{"compound": "VOF2 (vanadium(IV) oxyfluoride)", "space_group": "Cc, No. 9", "method": "r2SCAN+U", "TC [K]": 16, "TMF [K]": 121, "ΘCW [K]": 65, "energy width of the spin-wave spectrum [meV]": 128, "spin-wave stiffness [meV Å²]": 55, "exchange stiffness [pJ/m]": 0.15}
{"compound": "La8CuSi2", "space_group": "C2/m", "method": "r2SCAN meta-GGA", "average volume per atom [Å³ per atom]": 30.0}
{"compound": "TaMnRuSn", "space_group": "F-43m, No. 216", "method": "r2SCAN meta-GGA", "m*_DOS (electrons) [m₀]": 0.73, "300 K effective density of conduction-band states NC [cm^-3]": 1.6e+19, "energy of the next conduction band above the lowest one [eV]": 0.40, "hole effective mass [m₀]": 0.46, "mh* (DOS) [m₀]": 0.91, "Nv at 300 K [cm^-3]": 2.2e+19}
{"compound": "Cs2SnCl5Br", "space_group": "I4mm, No. 107", "method": "r2SCAN meta-GGA", "static dielectric constant κ": 5.6}